With GGA-PBEsol, we obtain for RuPtCoAl3 [P4mm] a conventional cell volume of 77.46 Å³ and a number of atoms in the cell of 6.